Calculations on D022 NbAl3 with PBEsol yield a volume of the unit cell (8 atoms) of 125.3 Å³.

With MACE-MPA-0 (machine-learned potential), we obtain for Pd5Se2 in C2/c a conventional cell volume (28 atoms) of 467.8 Å³ and a volume per atom of 16.71 Å³.

Calculations on DyBiBr6 in R3 with r²SCAN+rVV10 yield a unit cell volume (hexagonal axes) of 829.0 Å³, a number of formula units Z of 3 and a volume per atom of 34.54 Å³.

With r2SCAN, we obtain for La3Ag3Al2 in P-62m a volume of the unit cell of 204.1 Å³, a number of formula units Z of 1 and a volume per atom of 25.51 Å³.

Calculations on CoPSe in Pbca with PBEsol yield a unit-cell volume (Z = 8) of 341.8 Å³ and a volume per atom of 14.24 Å³.

Calculations on CsRhP in P4/nmm with vdW-DF3-opt2 yield a cell volume V (6 atoms) of 182.3 Å³ and a volume per atom of 30.38 Å³.

Calculations on Fe6Co4NiPt in C2/m with r2SCAN (remark: doubtful: it relaxed to a cell whose proportions differ from the given one's by over 8%) yield a unit-cell volume (Z = 2) of 286.6 Å³.

Calculations on stannite Cu2ZnGeS4 with LDA yield a unit cell volume of 282.8 Å³, a number of formula units Z of 2 and a volume per atom of 17.68 Å³.

With LDA, we obtain for MgGeS3 in R-3 a unit cell volume (hexagonal axes) of 553.3 Å³, a number of formula units Z of 6 and a volume per atom of 18.44 Å³.

With r2SCAN, we obtain for LaAuAl in C2/m a unit cell volume (12 atoms) of 304.4 Å³.

With r2SCAN, we obtain for LiCu4 in I4/m a volume of the conventional unit cell of 115.6 Å³ and a number of formula units Z of 2.

With r2SCAN, we obtain for Ti4RuAu in P4/mmm a cell volume (Z = 1) of 96.68 Å³.